DFT results

Formula, Symmetry, Case, Functional, Remark, Result
SrNiZrS3, Cmcm, -, r²SCAN, -, mean atoms-in-molecules (AIM) charge on Sr 1.52 e; mean atoms-in-molecules (AIM) charge on Ni 0.23 e; mean atoms-in-molecules (AIM) charge on Zr 2.05 e; mean atoms-in-molecules (AIM) charge on S -1.26 e
NiAs-type baria, P6_3/mmc, -1.2% uniaxial strain parallel to [1-100], SG4, -, ΔE vs. the undeformed cell 0.766 meV/atom; longitudinal stress in uniaxial tension (+) or compression (−) -0.866 GPa
Li2BeSiS4, I-4, at 600 K, r²SCAN, -, "κ_L,a 6.6 W/mK; lattice contribution to the b-axis thermal conductivity 6.6 W/mK; phonon thermal conductivity parallel to c 7.3 W/mK"
KF (100) on MnTiO3 (0001), -, -, r²SCAN+rVV10, -, interface separation energy 0.725 J/m2; shortest interfacial contact distance 2.11 Å; potential step due to the interface dipole -1.54 eV
Mg4RhAu, C2/m, -, r²SCAN, -, mean atoms-in-molecules (AIM) charge on Mg 1.47 e; mean atoms-in-molecules (AIM) charge on Rh -3.27 e; mean atoms-in-molecules (AIM) charge on Au -2.60 e
Li3CeBi2, P-3m1, -1.5% biaxial strain in the (10-10) plane, r²SCAN+SOC, -, maximum local spin moment 1.009 μB; largest orbital moment magnitude on any atom 0.225 μB
CsK2AsF6, P2_1/c, -, r²SCAN, -, "theoretical smallest direct band-gap energy E_g,dir 4.86 eV"
TaW3Mo4, Pmmm, lattice fixed to that of TaV3Mo4, GGA-PBEsol, -, room-temperature resistivity 3.6 uOhm cm
CH8N4O4Te, P-1, (100) plane strained biaxially by -1%, RS-DDH, -, theoretical min. direct gap 6.187 eV
Cs2PtC2, P-3m1, p-type transport, r²SCAN+SOC, "The undoped crystal's own electrons and holes change the coefficient by 10 μV/K or more up to 10¹⁸ per cm³ at 900 K, and the second set's often at heavier doping and lower temperature too. Those values hang on the gap, and on giving electrons and holes the same relaxation time. r2SCAN usually makes a gap too narrow. HSE06 gives these bands a gap of 1.53 eV", Seebeck coefficient S at T = 900 K and doping concentration 1e+18 cm⁻³ 489 μV K⁻¹; Seebeck coefficient S at T = 900 K and doping concentration 1e+19 cm⁻³ 529 μV K⁻¹; Seebeck coefficient S at T = 900 K and doping concentration 1e+20 cm⁻³ 333 μV K⁻¹; Seebeck coefficient S at T = 900 K and doping concentration 1e+21 cm⁻³ 127 μV K⁻¹
RbAgH2Cl4, I222, -, GGA-PBEsol, -, Debye temperature from elastic constants 162.2 K
La2MgFe2, Cmmm, -, r²SCAN, -, elastic tensor component C44 24.8 GPa; elastic tensor component C55 31.1 GPa; elastic tensor component C66 30.3 GPa
RhPt5Cu2, Pbam, -, r²SCAN, -, principal EFG component V_zz at the Cu site -0.13 ×10²¹ V/m²; asymmetry parameter of the electric field gradient at Cu 0.27; magnitude of the Cu quadrupole coupling constant 0.710 MHz; highest-frequency Cu NQR line 0.359 MHz
Ag2PbCuBr6, P1, -, r²SCAN+U+rVV10, -, occupied Cu 3d band centre relative to E_F -3.24 eV; occupation n_4p per Br atom 5.5; occupied Br 4p band centre relative to E_F -2.65 eV
C14H20Br2O2, P2_1/c, -, r²SCAN+rVV10, -, ΔE_f -0.18 eV atom⁻¹
Co3Ge, P6_3/mmc, -, r²SCAN, -, d ln M/d ln V 1.25; bulk modulus of elasticity 188 GPa
La4IrAsS2, P2/m, -, r²SCAN+rVV10, -, shear modulus G 34.8 GPa; Young's modulus 90.1 GPa; Poisson ratio (ν) 0.30; mass per unit volume 6.82 g/cm^3; bulk modulus of elasticity 73.1 GPa; universal anisotropy factor A_U 0.41
Ba2HfTiN4, P4mm, -, r²SCAN, -, magnitude of the Ti quadrupole coupling constant 0.300 MHz; highest-frequency Ti NQR line 0.064 MHz
LaFeGeN, P4/nmm, -, r²SCAN, -, bulk modulus B 121 GPa
Sb2OTe2, C2/m, "oxygen-site vacancy (VO), at the chemical potential limit most favorable to the defect", r²SCAN+rVV10 with HSE06 band edges, further charges may be stable, "E_f(q = +2, E_F = E_VBM) 0.28 eV"
Cs2TeBr6 (100) deposited on AlGaAs2 (001) [zincblende (100)], -, -, r²SCAN+rVV10 with HSE06 band edges, -, VBO (film − the substrate) -1.81 eV; CBO (film − the substrate) -1.12 eV
Ca3Au7Ga4, C2/m, -, r²SCAN, -, average Bader volume per Ca atom 13.6 Å3; average Bader volume per Au atom 24.8 Å3; average Bader volume per Ga atom 16.0 Å3
Sr4InP, P4/mmm, -, r²SCAN, -, wavelength of the dip in R(λ) 660 nm; R at the reflectance dip 28 %
TbPdTl, P-62m, -, r²SCAN, -, Tb 5d PDOS at E_F (states/eV/Tb atom) 1.03; Pd 4d PDOS at E_F (states/eV/Pd atom) 0.20; Tl 6s PDOS at E_F (states/eV/Tl atom) 0.029; Tl 6p PDOS at E_F (states/eV/Tl atom) 0.84
Na3SmBr6, R-3, -, r²SCAN+rVV10, -, constant-volume specific heat capacity at 298 K 0.347 kJ/(kg K)
(010)-oriented ZnMnSiO4 surface, Cmcm, "top layer a half layer of O, then Zn", r²SCAN+U, -, E_surf 0.73 J/m2
phenacite-type trigermanium tetranitride, -, "N 1s level, reference: TiN, in space group 225", r²SCAN, -, binding energy relative to the valence band maximum 396.29 eV; binding energy shift ΔE_B -0.88 eV; initial-state BE shift -2.05 eV; final-state relaxation component of ΔBE 1.17 eV
antiperovskite Ni3PdN, -, -, r²SCAN, -, Ni local moment 0.53 μB; Pd local moment 0.25 μB; N local moment 0.08 μB
Pb2GdTaO6, C2/m, -, r²SCAN, -, net spin moment 0.70 μB/atom
Ga2SnVO4, P3, -, r²SCAN+U+rVV10, -, mass per unit volume 6.01 g/cm^3; formation energy with respect to competing phases 87 meV/atom; electronic density of states at the Fermi level N(E_F) 0.07 per eV per atom
ScTi3, P6_3/mmc, -, HSE, -, DOS near E_F (about ±0.2 eV) 0.595 states/eV per atom
Sn2AsSe, R-3m, -, r²SCAN, -, mean atomic volume 25.2 Å³/atom